First-principles data

Task: estimate the r2SCAN+rVV10 result for amorphous As$_{40}$Te$_{33}$Se$_{27}$ (remark: a learned potential made the glass; its conductivities tend to be high).
Answer: minimum thermal conductivity at 300 K (Cahill-Pohl model) 0.25 W/mK, Cahill–Pohl κ$_{min}$ in the high-temperature limit 0.25 W/mK, speed of sound (longitudinal) 2.16 km s⁻¹ and v$_{T}$ 1.14 km s⁻¹

Q: What does r2SCAN+rVV10 give for amorphous C$_{69}$N$_{13}$Si$_{11}$O$_{7}$ (ρ = 3.003 g/cm³) (remark: a learned potential made the glass; the glass is under strong stress; the alloy has partly unmixed)?
A: The minimum thermal conductivity at 300 K (Cahill-Pohl model) is 1.9 W/mK, the Cahill–Pohl κ$_{min}$ in the high-temperature limit is 3.7 W/mK, the speed of sound (longitudinal) is 12.4 km s⁻¹ and the v$_{T}$ is 7.14 km s⁻¹.

Q: What does r2SCAN+rVV10 give for amorphous Ga$_{29}$As$_{21}$Ge$_{11}$Se$_{39}$ (remark: a learned potential made the glass; its conductivities tend to be high)?
A: The minimum thermal conductivity at 300 K (Cahill-Pohl model) is 0.44 W/mK, the Cahill–Pohl κ$_{min}$ in the high-temperature limit is 0.45 W/mK, the speed of sound (longitudinal) is 3.30 km s⁻¹ and the v$_{T}$ is 1.87 km s⁻¹.

Q: What does r2SCAN+rVV10 give for amorphous 42.3Al$_{2}$O$_{3}$–20.3B$_{2}$O$_{3}$–37.4SiO$_{2}$ (mol%) (remark: a learned potential made the glass)?
A: The minimum thermal conductivity at 300 K (Cahill-Pohl model) is 1.2 W/mK, the Cahill–Pohl κ$_{min}$ in the high-temperature limit is 1.5 W/mK, the speed of sound (longitudinal) is 6.58 km s⁻¹ and the v$_{T}$ is 3.72 km s⁻¹.

Q: What does r2SCAN+rVV10 give for amorphous Sb$_{22}$Ge$_{20}$Se$_{31}$Te$_{27}$ (remark: a learned potential made the glass; its conductivities tend to be high)?
A: The minimum thermal conductivity at 300 K (Cahill-Pohl model) is 0.27 W/mK, the Cahill–Pohl κ$_{min}$ in the high-temperature limit is 0.27 W/mK, the speed of sound (longitudinal) is 2.34 km s⁻¹ and the v$_{T}$ is 1.27 km s⁻¹.

Q: What does r2SCAN+rVV10 give for amorphous As$_{39}$Ge$_{24}$Se$_{37}$ (remark: a learned potential made the glass; its conductivities tend to be high)?
A: The minimum thermal conductivity at 300 K (Cahill-Pohl model) is 0.33 W/mK, the Cahill–Pohl κ$_{min}$ in the high-temperature limit is 0.34 W/mK, the speed of sound (longitudinal) is 2.62 km s⁻¹ and the v$_{T}$ is 1.45 km s⁻¹.

Task: estimate the r2SCAN+rVV10 result for amorphous 79.8SnO$_{2}$–13.8WO$_{3}$–6.4In$_{2}$O$_{3}$ (mol%) (remark: a learned potential made the glass).
Answer: minimum thermal conductivity at 300 K (Cahill-Pohl model) 0.93 W/mK, Cahill–Pohl κ$_{min}$ in the high-temperature limit 1.0 W/mK, speed of sound (longitudinal) 5.04 km s⁻¹ and v$_{T}$ 2.63 km s⁻¹